DFT results

Zn₂SSe (R3m) was studied in PBE+D3(BJ), where its volume of the unit cell (hexagonal axes) equals 251.8 Å³ and its number of formula units Z equals 3.